DFT results

Formula & Symmetry & Method & Result \\
\hline
Cd$_2$Cs & I4/mmm & r²SCAN & volume of the conventional unit cell (Z = 8) 958.3 Å³; volume per atom 39.93 Å³ \\
Mn$_2$LiKO$_4$ & P2$_1$/m & r²SCAN+U+rVV10 & volume of the conventional unit cell 177.4 Å³; number of formula units Z 2 \\
Ca2ScTaO6 & P4/mmm & MACE-MPA-0 (machine-learned potential) & volume of the conventional unit cell (Z = 1) 132.1 Å³ \\
URh2Si2 & I4/mmm & GGA-PBEsol & volume of the conventional unit cell 157.2 Å³; number of atoms in the cell 10 \\
antimony sulfide (Sb$_2$S$_3$) & C2/m & PBE+D3 & volume of the conventional unit cell (Z = 4) 503.9 Å³ \\
Ti2InN & R-3m & MACE-MPA-0 (machine-learned potential) & volume of the conventional unit cell (hexagonal axes, Z = 3) 175.6 Å³ \\
Ni$_2$Co$_2$Ru & C2/m & r²SCAN & volume of the conventional unit cell (Z = 2) 114.0 Å³ \\
Zn$_2$SeS & P-4m2 & LAK & volume of the conventional unit cell 176.4 Å³; number of formula units Z 2; volume per atom 22.05 Å³ \\
YMg$_2$As$_2$ & P-3m1 & SOGGA & volume of the conventional unit cell (Z = 1) 108.4 Å³ \\
Fe$_8$N$_3$ & C2 & r²SCAN & volume of the conventional unit cell (66 atoms) 683.8 Å³ \\
In$_2$Pt$_5$Ba & Amm2 & r²SCAN & volume of the conventional unit cell 650.2 Å³; number of atoms in the cell 32 \\
SrTiP2O8 & C2/m, no. 12 & r²SCAN & volume of the conventional unit cell 310.6 Å³; number of formula units Z 2 \\
Mn$_4$CdSe$_8$ & F-43m & r²SCAN & volume of the conventional unit cell 1204 Å³; number of formula units Z 4; volume per atom 23.15 Å³ \\
Pb$_6$PrLi & P6$_3$/mmc & r²SCAN & volume of the conventional unit cell 466.7 Å³; number of formula units Z 2 \\
rubidium auride (RbAu) & Fm-3m & r²SCAN+rVV10 & volume of the conventional unit cell (Z = 4) 320.6 Å³ \\
SnGe2SiO8 & C2/m & r²SCAN & volume of the conventional unit cell 229.7 Å³; number of formula units Z 2 \\